| Compound | Symmetry | Case | Theory | Result | observed |
|---|---|---|---|---|---|
| FePCl<sub>8</sub> | Pbcm, orthorhombic | - | r²SCAN+U+rVV10 shifted to the HSE06 gap | refractive index at long wavelengths 1.78; electronic permittivity 3.16; refractive index at 589 nm 1.83; birefringence at long wavelengths 0.048; birefringence at 589 nm 0.061; Abbe number 20 | - |
| CaHfGeO5 | C2/c | electrons | HSE06 with spin–orbit coupling | Seebeck coefficient at 300 K (doping 1e+18 per cm³) -387 μV/K; Seebeck coefficient at 300 K (doping 1e+19 per cm³) -198 μV/K; Seebeck coefficient at 300 K (doping 1e+20 per cm³) -61 μV/K | - |
| LaAu<sub>2</sub>GaAl | P4/nmm, tetragonal | - | r2SCAN | plasma frequency 4.87 eV; rms Fermi velocity 5.83 ×10⁵ m/s; resistivity times mean free path 12.9 ×10⁻¹⁶ Ω m²; lowest plasma frequency 3.19 eV; highest plasma frequency 5.53 eV; resistivity times mean free path along best axis 10.4 ×10⁻¹⁶ Ω m² | - |
| Fr<sub>2</sub>Ca<sub>3</sub>I<sub>8</sub> | C2/m, monoclinic | - | r²SCAN+rVV10 | field gradient Vzz (Fr) -15.2 ×10²¹ V/m²; field gradient's asymmetry (Fr) 0.17 | - |
| Ta<sub>3</sub>MoC<sub>4</sub> | Pmmm, orthorhombic | - | PBEsol | volume 10.8 Å³ per atom | - |
| BaSiSe<sub>3</sub> | C2/m, monoclinic | - | r²SCAN+rVV10 | elastic constant (C46) 2.8 GPa | - |
| KNiBO<sub>3</sub> | P2<sub>1</sub>3, cubic | - | r²SCAN+U | largest atomic moment 1.69 μB; magnetisation 0.00 T; lead of parallel spins over the best other order -65 meV per magnetic atom | - |
| SmBi<sub>2</sub>O<sub>4</sub>I | P4/mmm, tetragonal | - | r²SCAN shifted to the HSE06 gap | refractive index at 589 nm (across c) 2.63; refractive index at 589 nm (along c) 2.47 | - |
| hafnia | Pbcn, orthorhombic | - | r2SCAN | static permittivity 21.6 | HfO2 (phase not stated): static permittivity 25 (298 K) |
| Hg1 Sc2 Se2 Te2 | No. 5 | (001) biaxial strain, ε = +1.5% | r2SCAN | volume 34.3 Å³ per atom | - |
| Ba<sub>2</sub>ZnRhO<sub>6</sub> | Fm-3m, cubic | - | r²SCAN with spin–orbit coupling | orbital moments (spins along c, O) 0.005 μB; orbital moments (spins along a, O) 0.005 μB | - |
| Na<sub>4</sub>Ru(NO<sub>2</sub>)<sub>6</sub>·H<sub>2</sub>O | C2/c, monoclinic | - | r2SCAN | mean Bader charge (Na) 0.90 e; mean Bader charge (Ru) 1.30 e; mean Bader charge (N) 0.44 e; mean Bader charge (H) 0.63 e; mean Bader charge (O) -0.68 e | - |